First-principles data

We ran r²SCAN on Sr₄Sb₂O (space group I4mm, No. 107) and found that its minimum optical phonon frequency ω_min at the Γ point (imaginary modes negative) is 59.35 cm^-1.
When IrTi₃Nb₂ (space group R3̄m, No. 166) (on the lattice of Zr2Ti3Ir) is calculated with HSE06, the minimum optical phonon frequency ω_min at the Γ point (imaginary modes negative) is 77.17 cm^-1.
We ran PET-MAD-S 1.6 (machine-learned potential) on Ga₂Zn₂Pt₂Mg (space group R3̄m, No. 166) and found that its minimum optical phonon frequency ω_min at the Γ point (imaginary modes negative) is 51.70 cm^-1.
When C15 TaV2 (space group Fd-3m) (+1.6% biaxial strain in the (111) plane, other dimensions held) is calculated with PET-MAD-S 1.6 (machine-learned potential), the minimum optical phonon frequency ω_min at the Γ point (imaginary modes negative) is 136.9 cm^-1.
When AsF₄ (space group P1, No. 1) (at 4.5 GPa) is calculated with HSE06+D3(BJ), the minimum optical phonon frequency ω_min at the Γ point (imaginary modes negative) is 24.65 cm^-1.
We ran PET-OMAD-S (machine-learned potential) on Ag₆CaSi₂ (space group P4/mmm, No. 123) and found that its minimum optical phonon frequency ω_min at the Γ point (imaginary modes negative) is 75.79 cm^-1.
When SnCdAu₂S₃Te (space group Cm, No. 8) is calculated with PET-MAD-S 1.6 (machine-learned potential), the minimum optical phonon frequency ω_min at the Γ point (imaginary modes negative) is 24.02 cm^-1.
We ran LDA on ordered Ba₀.₅Sr₀.₅GeO₃ (space group Fm3̄m, No. 225) and found that its minimum optical phonon frequency ω_min at the Γ point (imaginary modes negative) is 70.27 cm^-1.